Computed values

| compound | space group | theory | remark | net magnetic moment [μB per formula unit] |
|---|---|---|---|---|
| UCu5 | F-43m | r²SCAN | - | 0.00 |
| Cr₂Sr₂BaO₇ | I4/mmm | r²SCAN | another spin order may be lower | 4.00 |
| TiSc₂SrS₆ | C2/m | r²SCAN | - | 0.00 |
| ZnNiCr₂ | P4/mmm | PBEsol | not the ground state | 4.44 |
| Al₄PtRh₂Ru | P4/mmm | r²SCAN | - | 0.00 |
| magnesium thioaluminate | R3̄m | r2SCAN+rVV10 | - | 0.00 |
| RhFe₂ | P3̄m1 | r²SCAN | - | 7.07 |
| CrMnCo2 | P4/mmm | r²SCAN | - | 7.0 |
| RbCdInBi2 | P21/m | r2SCAN+rVV10 | - | 0.00 |
| Au₃Mo | Pmmn | r²SCAN | another spin order may be lower | 2.62 |
| In₄Zr₃Sc | P4/mmm | r²SCAN | - | 0.55 |
| FeTaB | Pmma | r²SCAN | - | 0.00 |
| MnScS₂ | P4/mmm | PBEsol | another spin order may be lower | 4.20 |
| SnGa₃Pd₄ | P2₁ | PBEsol | - | 0.00 |
| TaMnAu6 | C2/m | r²SCAN | another spin order may be lower | 4.41 |
| AgSBr₃ | P1̄ | r2SCAN+rVV10 | - | 0.32 |